First-principles data

With PBEsol on HSE06 bands+SOC, we obtain for In₂SSe₂ (Cm, No. 8) a μn (directional avg., T = 300 K) of 291.8 cm²/(V s).
With PBEsol on HSE06 bands+SOC, we obtain for Sc2InGaN4 (Cmmm) (+1.2% biaxial strain in the (100) plane) a μn (directional avg., T = 300 K) of 1255 cm²/(V s), an electron mobility at 300 K averaged over directions in the strained plane of 1173 cm²/(V s) and an electron mobility μe normal to the strain plane at 300 K of 1419 cm²/(V s).